Calculated properties

Crystal  Space group  Case  Functional  Remark  Result
GaSb/Al0.5Ga0.5Sb on Al0.5Ga0.5Sb(001)  -  -  HSE06 with spin–orbit coupling  -  electron barrier from the first layer into the second 0.399 eV; hole barrier from the first layer into the second 0.258 eV; calculated first layer's gap 0.533 eV; calculated second layer's gap 1.190 eV
ordered Hf0.5Ti2.5WZn2  I4/mmm, tetragonal  -  r²SCAN  -  density of states within about 0.4 eV of the Fermi level 0.803 states/eV per atom
AlSbO4  Cmm2, orthorhombic  gap: G0W0, wavelength: 589, thickness: 500  r²SCAN with independent particles and G0W0's gap, at long wavelengths  -  long-wave refractive index by independent particles 1.83; long-wave birefringence by independent particles 0.080
Ba2CdGa7  P-4m2, tetragonal  -  r²SCAN  -  energy of formation -0.48 eV per atom
4H-SiC  P63mc  B on C's site next to B on Si's site  HSE  at or just beyond a band edge in HSE06  transition level above valence band (+1/0) -0.03 eV; transition level below conduction band (+1/0) 3.17 eV
CsCd4As3  R-3m, rhombohedral  -  r²SCAN+rVV10  -  interband ε2 (3 eV) 17; interband ε2 (5 eV) 7.7
Sr3ZrTi2O9  P-3m1, trigonal  at the lattice parameters of Ba3ZrTi2O9  GGA-PBEsol  without LO-TO splitting  top optical phonon 787 cm⁻¹
Ba0.5Sr0.5Zr0.75Ti0.25O3/KNb0.75Sb0.25O3 heterojunction (substrate: KTaO3(001))  -  -  a dielectric-dependent hybrid with spin–orbit coupling  this method failed a lab check: barrier for electrons  electron barrier from the first layer into the second -1.143 eV
TaNbC  Fmmm, orthorhombic  -  r²SCAN  -  volume 13.0 Å³ per atom
La3CuSiS7  P63, hexagonal  -  r²SCAN with spin–orbit coupling  -  valence spin splitting 26 meV; conduction spin splitting 0.00 meV
Ni3AsSe  Pmc21, orthorhombic  -  r²SCAN  -  unscreened plasma energy of free electrons 3.34 eV; least unscreened plasma energy over polarisations 2.35 eV; lowest plasmon 19.73 eV; plasmonic quality −ε1/ε2 at 633 nm 0.22; sunlight absorbed by an opaque piece 41 %; daylight through a 10 nm film 28 %
Lu2SSeH2  P-3m1  -  MACE-MPA-0+D3(BJ) (machine-learned potential)  -  energy of formation -1.62 eV per atom